Computed values

Within r2SCAN, SrMg2Pd2Sn2 (R-3m) is found to have a density of states at the Fermi level of 0.41 per eV per atom. Within r2SCAN, antimony-121 Mössbauer spectra of Ni3Sb (Pm-3m) is found to have an antimony isomer shift referenced to InSb of 3.09 mm/s and a Sb Mössbauer quadrupole coupling constant e²qQ of 0.00 mm/s. Within r2SCAN+rVV10, amorphous hafnium silicon aluminum zirconium oxide (Hf0.54Si0.28Al0.13Zr0.05O1.935) (remark: a learned potential made the glass) is found to have a ρ of 6.343 g/cm3, a Young modulus of 111.094 GPa, a mean number of nearest neighbours around a cation of 5.351, an avg. bond length of 1.969 Å and a formation energy per atom (E_form) of -3.410 eV per atom. K5TlBr6 (C2/m) was studied in r2SCAN+rVV10, where its main component Vzz of the EFG tensor at Tl equals 0.106 ×10²¹ V/m² and its Tl quadrupolar asymmetry parameter ηQ equals 0.47. Within r2SCAN, Sc4C2TeS (P-6m2) is found to have a density of states at the Fermi level of 0.18 per eV per atom. Within r2SCAN, CaY2Ga6 (P6/mmm) is found to have a main component Vzz of the EFG tensor at Ca of 0.43 ×10²¹ V/m², a Ca quadrupolar asymmetry parameter ηQ of 0.00, a Ca NQCC (absolute value) of 0.427 MHz, a maximum calcium nuclear quadrupole resonance (NQR) frequency of 0.091 MHz, a main component Vzz of the EFG tensor at Y of 1.43 ×10²¹ V/m² and an Y quadrupolar asymmetry parameter ηQ of 0.00. Within r2SCAN, CuPtPSe2 (Cmc21) is found to have a N(EF) including spin-orbit coupling of 0.07 per eV per atom. Within HSE06 + spin-orbit coupling, conduction-band electrons in KBePO4 (Pna21) is found to have a maximum PF/τ at 300 K of 3.1 ×10¹⁰ W/(m K² s), a maximum PF/τ at 600 K of 8.4 ×10¹⁰ W/(m K² s) and a maximum PF/τ at 900 K of 16 ×10¹⁰ W/(m K² s). CaLa2O4 (Fd-3m) was studied in r2SCAN, where its shear modulus G equals 37.0 GPa, its Young modulus equals 98.4 GPa, its Poisson's ratio equals 0.33, its mass density equals 4.86 g/cm3, its K equals 95.8 GPa and its universal elastic anisotropy index equals 0.09. Within HSE06, holes trapped by the film itself in a-AlN (mean value for the sites sampled) (remark: this method failed its lab check in oxides; a learned potential made the glass) is found to have a trap level Et − Ev (2+/+) of 0.52 eV, a trap depth Ec − Et (2+/+) of 2.99 eV, a trap level Et − Ev (+/0) of 0.60 eV, a trap depth Ec − Et (+/0) of 2.92 eV, a trap level Et − Ev (2+/0) of 0.56 eV and a trap depth Ec − Et (2+/0) of 2.95 eV. Within r2SCAN, TiO2 (Fd-3m) is found to have a bulk modulus B0 of 99 GPa. As measured, TiO2 (phase not stated) has a bulk modulus of 214 GPa. Within r2SCAN, LaMg9Ag3 (C2/m) is found to have an optical dielectric constant (real part, 633 nm) of -16 and an imaginary permittivity ε″ at 633 nm of 18. Within r2SCAN, the (102) surface plane of keutschite (AgCu2AsS4) (outermost layer S, subsurface AgCu2AsS2) is found to have a γ_surf of 0.38 J/m^2. CrVMoO6 (P42nm) was studied in r2SCAN+U, where its V NQCC (absolute value) equals 7.00 MHz, its maximum vanadium nuclear quadrupole resonance (NQR) frequency equals 1.49 MHz, its main component Vzz of the EFG tensor at Mo equals -5.63 ×10²¹ V/m², its Mo quadrupolar asymmetry parameter ηQ equals 0.69, its Mo NQCC (absolute value) equals 3.00 MHz and its maximum molybdenum nuclear quadrupole resonance (NQR) frequency equals 0.834 MHz. Within r2SCAN + spin-orbit coupling, conduction-band electrons in BaAg2SnSeS3 (P1) (remark: The undoped crystal's own electrons and holes change the coefficient by 10 μV/K or more up to 10¹⁸ per cm³ at 900 K, and the second set's often at heavier doping and lower temperature too. Those values hang on the gap, and on giving electrons and holes the same relaxation time. r2SCAN usually makes a gap too narrow. HSE06 gives these bands a gap of 1.21 eV) is found to have a peak τ-scaled power factor σS²/τ at 600 K under the constraint abs(S) ≥ 100 μV K⁻¹ of 6.1 ×10¹⁰ W/(m K² s). FeNiP (I-4m2) was studied in r2SCAN (remark: metallic, and in good metals electrons carry most of the heat), where its bulk/shear modulus ratio equals 1.81, its P-wave velocity VP equals 6.11 km/s, its speed of sound (transverse waves) equals 3.45 km/s, its mean sound velocity vm equals 3.83 km/s, its ΘD equals 497 K and its minimum lattice thermal conductivity equals 1.4 W/m·K. LaCoRuB2 (I-4m2) was studied in r2SCAN, where its main component Vzz of the EFG tensor at La equals -23.8 ×10²¹ V/m², its La quadrupolar asymmetry parameter ηQ equals 0.00, its La NQCC (absolute value) equals 119 MHz, its maximum lanthanum nuclear quadrupole resonance (NQR) frequency equals 25.4 MHz, its main component Vzz of the EFG tensor at Co equals 3.96 ×10²¹ V/m² and its Co quadrupolar asymmetry parameter ηQ equals 0.00. Within WC, the La4PdZn(101) surface (P4/mcc) (4.7 Å thin film) is found to have a mean density of states in a window of roughly ±0.2 eV centred on EF of 1.376 states/eV per atom. CrVMoO7 (P-1) was studied in r2SCAN+U, where its mass density equals 3.70 g/cm3 and its E_hull (compound itself excluded from the hull) equals 5 meV per atom. La2Pt4CuP3 (P-4m2) was studied in r2SCAN, where its heat of formation equals -1.04 eV per atom. NbRh3(110) on rhombohedral LaAlO3(10-14) was studied in r2SCAN+rVV10, where its closest atomic contact across the interface equals 1.96 Å and its interfacial dipole energy equals 0.41 eV. PmAgBi2 (P4/nmm) was studied in r2SCAN+rVV10, where its heat of formation equals -0.62 eV per atom. URhSn (P-62m) was studied in r2SCAN, where its total magnetic moment per atom equals 0.00 Bohr magnetons per atom. Within r2SCAN, V2Co2Pd (P4/mbm) is found to have a Neel temperature of 94 K, a TMF of 160 K and a spin-wave velocity along the slowest direction of 6.3 km/s. Within r2SCAN, the Ir2WO6(130) surface (Pbcn) is found to have a γ_surf of 1.35 J/m^2. Zn2CrS4 (Aem2) was studied in HSE06, where its total magnetic moment per atom equals 0.29 Bohr magnetons per atom. AgCuAl2Te4 (I-4) was studied in r2SCAN+rVV10, where its shear modulus G equals 21.5 GPa, its Young modulus equals 57.0 GPa, its Poisson's ratio equals 0.33, its mass density equals 5.34 g/cm3, its K equals 54.4 GPa and its universal elastic anisotropy index equals 0.71. Within r2SCAN, Mg2Ni4Ga3 (Cmce) is found to have an imaginary dielectric function ε2 (interband only) at 3 eV of 9.7 and an imaginary dielectric function ε2 (interband only) at 5 eV of 7.0. A substitutional Sb impurity at the Se site in Hg2P2Se6 (C2/c) (8f (0.13, 0.2, 0.61)) was studied in r2SCAN+rVV10 with HSE06 band edges (remark: further charges may be stable), where its trap level Et − Ev (3+/+) equals 0.46 eV, its trap depth Ec − Et (3+/+) equals 1.43 eV, its trap level Et − Ev (+/-) equals 0.85 eV and its trap depth Ec − Et (+/-) equals 1.05 eV. Within r2SCAN, Ca2MgMoO6 (P21/c) (600 K) is found to have a 50% thermal conductivity accumulation frequency of 77 cm⁻¹ and a 90% thermal conductivity accumulation frequency of 273 cm⁻¹. Within r2SCAN+rVV10, CsY2InSe4 (P-6m2) is found to have a shortest Y–Se bond length of 2.87 Å, a shortest In–Se bond length of 3.28 Å and a shortest Cs–Se bond length of 3.54 Å. Within r2SCAN+U, Ba2SrCo2O6 (R-3m) is found to have a calculated lowest direct bandgap of 2.33 eV.